Computed values

## TiZrPb₂O₆ (Fm-3m)
r²SCAN results
cell volume V: 530.1 Å³
number of atoms in the cell: 40